r²SCAN predicts that ZrTi2AuN (P4/mmm) has a nearest neighbours (Ti–N) of 2.06 Å, a nearest neighbours (Zr–N) of 2.23 Å and a nearest neighbours (Zr–Au) of 2.92 Å.

r²SCAN predicts that a (10-1)-oriented YSc3O surface (P2_1/c) (terminated by Sc over YSc2O) has a tensile surface stress averaged over directions of 1.6 N/m.